DFT results

With hybrid DFT (HSE06), we obtain for WNbCu₃Al₃ intermetallic (P4mm) a unit cell volume (Z = 1) of 114.8 Å³.

With DFT (LDA), we obtain for Y₄P₂S₃ (P6̄m2) a unit cell volume (Z = 1) of 208.8 Å³.